Computed values

When K4In2O5 (P2_1/c, no. 14) is calculated with r2SCAN, the total magnetic moment is 0.00 μB per formula unit.
When Pt2Al2Sn (P6_3/mmc, no. 194) is calculated with r2SCAN, the magnetic moment per formula unit is 0.00 μB.
We ran PBE on Sr2FeCuO6 (Fm-3m, no. 225) (remark: other calculations of this phase find no net moment) and found that its total spin moment is 3.38 μB per formula unit.
When C20H20Cl4CuN14 (P-1) is calculated with r2SCAN+rVV10, the net moment per formula unit is 1.00 μB.
We ran r2SCAN on Gd7YGa8O24 (Cm, no. 8) (remark: the magnetic order is undecided) and found that its magnetic moment is 7.00 μB per formula unit.
We ran PBEsol on PbRuO3 (Pm-3m, no. 221) (remark: another spin order may be lower) and found that its net moment is 1.34 μB/formula unit.
When KLaMg4P4 (P2/c) is calculated with r2SCAN, the magnetic moment is 0.00 μB per formula unit.
When BaCr2B2O7 (C2) is calculated with PBE+U, the magnetic moment is 0.00 μB/formula unit.
When CoCdCr4O8 (F-43m, no. 216) is calculated with PBEsol (remark: not the ground state), the magnetic moment is 15.00 μB/formula unit.
We ran HSE06 on CuGaI4 (I-4) and found that its magnetic moment is 0.00 μB per formula unit.
We ran r2SCAN on Ge2Te3 (C2/m, no. 12) and found that its magnetic moment is 0.00 μB per formula unit.
We ran PBEsol on Mn2Rh2BiSb (P-4m2, no. 115) (remark: another spin order may be lower) and found that its net magnetic moment is 6.72 μB/formula unit.